Simulation summary

Formula	Symmetry	Theory	Result
NbCu2Hg2	I4/mmm, no. 139	r²SCAN	magnetic moment 0.00 μB/formula unit
BaCuZnF7	P21/m	r²SCAN	total magnetic moment per formula unit 0.00 μB
LiTaWO6	R3, no. 146	r²SCAN	magnetic moment per formula unit 0.00 μB
stannite Cu2HgGeS4	-	GGA-PBE	total magnetic moment 0.00 μB/formula unit
zircon ScVO4	-	r2SCAN+U	net magnetic moment 0.00 μB per formula unit
SrSnGeO5	C2/c, no. 15	HSE	magnetic moment 0.00 μB per formula unit
K4V2O7	C2/m, no. 12	r²SCAN	magnetic moment per formula unit 0.01 μB
YbMgGa	P-62m, no. 189	r²SCAN	magnetic moment per formula unit 0.00 μB